{"formula": "C6H8ClNO3", "sg": "P21/c", "xc": "r2SCAN+rVV10", "2p orbital population per C atom (occupied states)": 2.6, "occupied C 2p band center relative to the valence band maximum [eV]": -4.98, "1s orbital population per H atom (occupied states)": 0.6, "occupied H 1s band center relative to the valence band maximum [eV]": -6.05, "2p orbital population per O atom (occupied states)": 4.8, "occupied O 2p band center relative to the valence band maximum [eV]": -3.41}
{"formula": "Ag7Zn2Ga2", "sg": "Imm2", "xc": "DFT-r2SCAN", "4d orbital population per Ag atom (occupied states)": 9.8, "normalized first moment of the occupied Ag 4d projected density of states about EF [eV]": -5.21, "3d orbital population per Zn atom (occupied states)": 10, "normalized first moment of the occupied Zn 3d projected density of states about EF [eV]": -7.79, "4s orbital population per Ga atom (occupied states)": 1.5, "normalized first moment of the occupied Ga 4s projected density of states about EF [eV]": -6.71}
{"formula": "LaPtZn", "sg": "P-6m2", "xc": "DFT-r2SCAN", "5d orbital population per La atom (occupied states)": 2.3, "normalized first moment of the occupied La 5d projected density of states about EF [eV]": -2.58, "4f orbital population per La atom (occupied states)": 0.2, "normalized first moment of the occupied La 4f projected density of states about EF [eV]": -2.04, "5d orbital population per Pt atom (occupied states)": 9.1, "normalized first moment of the occupied Pt 5d projected density of states about EF [eV]": -3.24}
{"formula": "TlEuMo2O8", "sg": "P4/nnc", "xc": "DFT-r2SCAN", "4f orbital population per Eu atom (occupied states)": 6.2, "occupied Eu 4f band center relative to the valence band maximum [eV]": -0.87, "4d orbital population per Mo atom (occupied states)": 3.4, "occupied Mo 4d band center relative to the valence band maximum [eV]": -3.93, "2p orbital population per O atom (occupied states)": 4.7, "occupied O 2p band center relative to the valence band maximum [eV]": -2.21}
{"formula": "C15H11BrN2O", "sg": "P-1", "xc": "r2SCAN+rVV10", "2p orbital population per N atom (occupied states)": 3.7, "occupied N 2p band center relative to the valence band maximum [eV]": -4.89, "4p orbital population per Br atom (occupied states)": 5.0, "occupied Br 4p band center relative to the valence band maximum [eV]": -2.35}
{"formula": "D019 Mg0.25Cd0.75", "sg": "P63/mmc", "xc": "DFT-r2SCAN", "4d orbital population per Cd atom (occupied states)": 10, "normalized first moment of the occupied Cd 4d projected density of states about EF [eV]": -9.56}
{"formula": "BaSe2F10", "sg": "C2/c", "xc": "r2SCAN+rVV10", "5p orbital population per Ba atom (occupied states)": 6.0, "occupied Ba 5p band center relative to the valence band maximum [eV]": -9.42, "4p orbital population per Se atom (occupied states)": 1.7, "occupied Se 4p band center relative to the valence band maximum [eV]": -5.38, "2p orbital population per F atom (occupied states)": 5.5, "occupied F 2p band center relative to the valence band maximum [eV]": -2.79}
{"formula": "SrNi5Si2", "sg": "Immm", "xc": "DFT-r2SCAN", "3d orbital population per Ni atom (occupied states)": 8.9, "normalized first moment of the occupied Ni 3d projected density of states about EF [eV]": -2.06, "3p orbital population per Si atom (occupied states)": 3.2, "normalized first moment of the occupied Si 3p projected density of states about EF [eV]": -4.05}
{"formula": "Pd8AuGa2", "sg": "Immm", "xc": "DFT-r2SCAN", "4d orbital population per Pd atom (occupied states)": 9.3, "normalized first moment of the occupied Pd 4d projected density of states about EF [eV]": -2.47, "5d orbital population per Au atom (occupied states)": 9.7, "normalized first moment of the occupied Au 5d projected density of states about EF [eV]": -4.22, "4s orbital population per Ga atom (occupied states)": 1.1, "normalized first moment of the occupied Ga 4s projected density of states about EF [eV]": -7.01}
{"formula": "Ca2SnIrO6", "sg": "P21/c", "xc": "DFT-r2SCAN", "5s orbital population per Sn atom (occupied states)": 0.6, "occupied Sn 5s band center relative to the valence band maximum [eV]": -8.06, "5p orbital population per Sn atom (occupied states)": 0.9, "occupied Sn 5p band center relative to the valence band maximum [eV]": -5.62, "5d orbital population per Ir atom (occupied states)": 6.7, "occupied Ir 5d band center relative to the valence band maximum [eV]": -3.30}
{"formula": "CmSb3O9", "sg": "Cmcm", "xc": "DFT-r2SCAN", "Cm 6d orbital occupancy per atom": 1.0, "centroid of the occupied Cm 6d PDOS (VBM set to zero) [eV]": -2.91, "Cm 5f orbital occupancy per atom": 7.1, "centroid of the occupied Cm 5f PDOS (VBM set to zero) [eV]": -1.11, "5s orbital population per Sb atom (occupied states)": 0.7, "occupied Sb 5s band center relative to the valence band maximum [eV]": -8.25}
{"formula": "TbPt2Si", "sg": "Pnma", "xc": "DFT-r2SCAN", "5d orbital population per Tb atom (occupied states)": 2.2, "normalized first moment of the occupied Tb 5d projected density of states about EF [eV]": -3.34, "5d orbital population per Pt atom (occupied states)": 9.0, "normalized first moment of the occupied Pt 5d projected density of states about EF [eV]": -3.93, "3p orbital population per Si atom (occupied states)": 2.9, "normalized first moment of the occupied Si 3p projected density of states about EF [eV]": -4.42}
{"formula": "Hf4Fe3Cu", "sg": "P4/mmm", "xc": "DFT-r2SCAN", "5d orbital population per Hf atom (occupied states)": 3.2, "normalized first moment of the occupied Hf 5d projected density of states about EF [eV]": -2.30, "3d orbital population per Fe atom (occupied states)": 6.9, "normalized first moment of the occupied Fe 3d projected density of states about EF [eV]": -1.61, "3d orbital population per Cu atom (occupied states)": 9.6, "normalized first moment of the occupied Cu 3d projected density of states about EF [eV]": -3.50}
{"formula": "Na2Co(H2P2O7)2·4H2O", "sg": "P21/m", "xc": "r2SCAN+U+rVV10", "2p orbital population per O atom (occupied states)": 5.0, "occupied O 2p band center relative to the valence band maximum [eV]": -3.89}
{"formula": "Rb2CuHgCl6", "sg": "I4/mmm", "xc": "r2SCAN+U+rVV10", "4p orbital population per Rb atom (occupied states)": 6.0, "occupied Rb 4p band center relative to the valence band maximum [eV]": -9.36, "3d orbital population per Cu atom (occupied states)": 9.4, "occupied Cu 3d band center relative to the valence band maximum [eV]": -3.47, "5d orbital population per Hg atom (occupied states)": 9.9, "occupied Hg 5d band center relative to the valence band maximum [eV]": -5.99}
{"formula": "BaCuTaS4", "sg": "P21/m", "xc": "r2SCAN+rVV10", "5p orbital population per Ba atom (occupied states)": 6.0, "occupied Ba 5p band center relative to the valence band maximum [eV]": -13.56, "3d orbital population per Cu atom (occupied states)": 9.6, "occupied Cu 3d band center relative to the valence band maximum [eV]": -2.37, "5d orbital population per Ta atom (occupied states)": 3.8, "3p orbital population per S atom (occupied states)": 4.8}
{"formula": "BaAuBi", "sg": "I41md", "xc": "r2SCAN+rVV10", "5p orbital population per Ba atom (occupied states)": 6.0, "normalized first moment of the occupied Ba 5p projected density of states about EF [eV]": -14.13, "5d orbital population per Au atom (occupied states)": 9.8, "normalized first moment of the occupied Au 5d projected density of states about EF [eV]": -4.71, "6s orbital population per Bi atom (occupied states)": 1.8, "normalized first moment of the occupied Bi 6s projected density of states about EF [eV]": -11.10}
{"formula": "inverse Heusler Fe2RuSi", "xc": "DFT-r2SCAN", "3d orbital population per Fe atom (occupied states)": 6.8, "normalized first moment of the occupied Fe 3d projected density of states about EF [eV]": -2.62, "4d orbital population per Ru atom (occupied states)": 7.6, "normalized first moment of the occupied Ru 4d projected density of states about EF [eV]": -3.10, "3p orbital population per Si atom (occupied states)": 3.0, "normalized first moment of the occupied Si 3p projected density of states about EF [eV]": -4.71}
{"formula": "Cs2TlBiF6", "sg": "Fm-3m", "xc": "DFT-r2SCAN", "6s orbital population per Bi atom (occupied states)": 1.8, "occupied Bi 6s band center relative to the valence band maximum [eV]": -8.61, "6p orbital population per Bi atom (occupied states)": 1.0, "occupied Bi 6p band center relative to the valence band maximum [eV]": -5.46, "2p orbital population per F atom (occupied states)": 5.7, "occupied F 2p band center relative to the valence band maximum [eV]": -4.11}
{"formula": "RhCu2", "sg": "P-3m1", "xc": "DFT-r2SCAN", "4d orbital population per Rh atom (occupied states)": 8.3, "normalized first moment of the occupied Rh 4d projected density of states about EF [eV]": -2.73, "3d orbital population per Cu atom (occupied states)": 9.8, "normalized first moment of the occupied Cu 3d projected density of states about EF [eV]": -2.71}
{"formula": "MgPd5Si2", "sg": "Immm", "xc": "DFT-r2SCAN", "4d orbital population per Pd atom (occupied states)": 9.3, "normalized first moment of the occupied Pd 4d projected density of states about EF [eV]": -3.71, "3p orbital population per Si atom (occupied states)": 2.7, "normalized first moment of the occupied Si 3p projected density of states about EF [eV]": -4.62}
{"formula": "AgAl2Te3I", "sg": "Cm", "xc": "r2SCAN+rVV10", "4d orbital population per Ag atom (occupied states)": 9.9, "occupied Ag 4d band center relative to the valence band maximum [eV]": -3.84, "3p orbital population per Al atom (occupied states)": 1.8, "5s orbital population per Te atom (occupied states)": 1.7, "occupied Te 5s band center relative to the valence band maximum [eV]": -11.45, "5p orbital population per Te atom (occupied states)": 4.5}
{"formula": "C4H10Cl3N2O2U", "sg": "P-1", "xc": "r2SCAN+rVV10", "5f orbital population per U atom (occupied states)": 3.2, "occupied U 5f band center relative to the valence band maximum [eV]": -0.13, "2p orbital population per C atom (occupied states)": 2.7, "occupied C 2p band center relative to the valence band maximum [eV]": -7.83, "2p orbital population per O atom (occupied states)": 4.9, "occupied O 2p band center relative to the valence band maximum [eV]": -7.55}
{"formula": "SrZrPd6", "sg": "P4/mmm", "xc": "DFT-r2SCAN", "4d orbital population per Zr atom (occupied states)": 2.7, "normalized first moment of the occupied Zr 4d projected density of states about EF [eV]": -3.10, "4d orbital population per Pd atom (occupied states)": 9.4, "normalized first moment of the occupied Pd 4d projected density of states about EF [eV]": -2.59}
{"formula": "RbHf2(PO4)3", "sg": "R-3c", "xc": "DFT-r2SCAN", "4p orbital population per Rb atom (occupied states)": 6.0, "occupied Rb 4p band center relative to the valence band maximum [eV]": -8.27, "5d orbital population per Hf atom (occupied states)": 1.7, "occupied Hf 5d band center relative to the valence band maximum [eV]": -3.95, "3p orbital population per P atom (occupied states)": 1.0, "occupied P 3p band center relative to the valence band maximum [eV]": -5.04}
{"formula": "ZrTiAl", "sg": "P63/mmc", "xc": "DFT-r2SCAN", "4d orbital population per Zr atom (occupied states)": 3.2, "normalized first moment of the occupied Zr 4d projected density of states about EF [eV]": -1.52, "3d orbital population per Ti atom (occupied states)": 2.9, "normalized first moment of the occupied Ti 3d projected density of states about EF [eV]": -1.13, "3p orbital population per Al atom (occupied states)": 2.5, "normalized first moment of the occupied Al 3p projected density of states about EF [eV]": -2.06}
{"formula": "La4Ag3Ga2", "sg": "P-3m1", "xc": "DFT-r2SCAN", "4s orbital population per Ga atom (occupied states)": 1.2, "normalized first moment of the occupied Ga 4s projected density of states about EF [eV]": -5.98, "4p orbital population per Ga atom (occupied states)": 2.2, "normalized first moment of the occupied Ga 4p projected density of states about EF [eV]": -1.36}
{"formula": "C38H30Ge2O2Pt", "sg": "P-1", "xc": "r2SCAN+rVV10", "5d orbital population per Pt atom (occupied states)": 8.7, "occupied Pt 5d band center relative to the valence band maximum [eV]": -3.28, "4s orbital population per Ge atom (occupied states)": 1.1, "occupied Ge 4s band center relative to the valence band maximum [eV]": -8.25, "4p orbital population per Ge atom (occupied states)": 2.1, "occupied Ge 4p band center relative to the valence band maximum [eV]": -2.77}
{"formula": "Fe2TeO6", "sg": "P42/mnm", "xc": "r2SCAN+U", "3d orbital population per Fe atom (occupied states)": 5.6, "occupied Fe 3d band center relative to the valence band maximum [eV]": -5.74, "5s orbital population per Te atom (occupied states)": 0.7, "occupied Te 5s band center relative to the valence band maximum [eV]": -10.02, "5p orbital population per Te atom (occupied states)": 1.2, "occupied Te 5p band center relative to the valence band maximum [eV]": -5.80}
{"formula": "Co(NH3)6(SeCN)Cl2", "sg": "C2/m", "xc": "r2SCAN+rVV10", "3d orbital population per Co atom (occupied states)": 7.4, "occupied Co 3d band center relative to the valence band maximum [eV]": -1.27, "2p orbital population per C atom (occupied states)": 2.2, "occupied C 2p band center relative to the valence band maximum [eV]": -3.50, "2p orbital population per N atom (occupied states)": 4.2, "occupied N 2p band center relative to the valence band maximum [eV]": -5.74}
{"formula": "RbPdRhF6", "sg": "Imma", "xc": "DFT-r2SCAN", "2p orbital population per F atom (occupied states)": 5.6, "occupied F 2p band center relative to the valence band maximum [eV]": -4.56}
{"formula": "GdNpRu2", "sg": "P4/mmm", "xc": "DFT-r2SCAN", "5f orbital population per Np atom (occupied states)": 4.0, "normalized first moment of the occupied Np 5f projected density of states about EF [eV]": -1.21, "4d orbital population per Ru atom (occupied states)": 7.2, "normalized first moment of the occupied Ru 4d projected density of states about EF [eV]": -2.30}